DFT results

Within hybrid DFT (HSE06), K₃AuI₂ (space group I4/mmm, #139) is found to have a unit cell volume of 528.3 Å³ and a number of formula units Z of 2. Within DFT (r2SCAN), Ru₂O₃ (space group Cmcm, #63) is found to have a unit cell volume of 209.5 Å³ and a number of formula units Z of 4. Within WC, beta-TeO₃ is found to have a unit cell volume (hexagonal axes, Z = 6) of 277.6 Å³. Within DFT (r2SCAN), Ta₄Zr₃W (space group P4/mmm, #123) is found to have a unit cell volume of 155.9 Å³, a number of formula units Z of 1 and a volume per atom of 19.49 Å³. ZnUF6 (space group C2/m) was studied in r2SCAN+U, where its unit cell volume (16 atoms) equals 276.8 Å³ and its volume per atom equals 17.30 Å³. Within r2SCAN+D3(BJ), GaAl₄N₂As₃ (space group I-4m2, #119) is found to have a unit cell volume of 332.5 Å³ and a number of formula units Z of 2. Within EAM (force field), Zr₂MoAu (space group Fm-3m, #225) is found to have a unit cell volume of 326.1 Å³ and a number of formula units Z of 4. Within DFT (r2SCAN), AgAlGeSe₄ (space group I-4, #82) is found to have a unit cell volume (14 atoms) of 356.4 Å³. Within PET-MAD-S 1.6+D3(BJ) (machine-learned potential), Sr₂ScAgF₈ (space group I4/mmm, #139) is found to have a unit cell volume (24 atoms) of 340.7 Å³ and a volume per atom of 14.19 Å³. Within DFT (r2SCAN), Rh₄CuGa₃ (space group Im-3m, #229) is found to have a unit cell volume (Z = 2) of 212.2 Å³ and a volume per atom of 13.26 Å³. Within MS1, CaNi₂Si (space group R-3m, #166) is found to have a unit cell volume (hexagonal axes, 12 atoms) of 203.6 Å³ and a volume per atom of 16.97 Å³. Within LAK, cubic spinel CdIn₂O₄ is found to have a unit cell volume of 803.0 Å³ and a number of formula units Z of 8. Within DFT (r2SCAN), NiP2 (space group P21/c) is found to have a unit cell volume (Z = 4) of 168.1 Å³ and a volume per atom of 14.01 Å³. Fe₉AlZn₂ (space group P-3m1, #164) was studied in r2SCAN+rVV10, where its unit cell volume (Z = 1) equals 143.5 Å³. Within DFT-PBEsol, YSi₂Ge₂ (space group P-3m1, #164) is found to have a unit cell volume of 97.87 Å³ and a number of formula units Z of 1. AgNiAsCl (space group R3m, #160) was studied in DFT-PBE, where its unit cell volume (hexagonal axes) equals 224.1 Å³ and its number of formula units Z equals 3.